{"compound": "cubic ScHO", "space_group": "#216", "system": "temperature: 300", "method": "Boltzmann equation in the hybrid HSE06", "HSE06 lattice thermal conductivity κ_lat at room temperature, averaged over x, y and z [W/(m K)]": 23.7, "lowest directional lattice thermal conductivity at room temperature from the Boltzmann transport equation with HSE06 [W/(m K)]": 23.70, "ratio of largest to smallest principal lattice thermal conductivity at room temperature from the phonon Boltzmann equation at the HSE06 level": 1.00, "average phonon broadening relative to mode frequency at room temperature from the BTE with the HSE06 hybrid functional [%]": 1.36, "κC/(κP + κC) at room temperature (phonon BTE, HSE06) [%]": 1.03}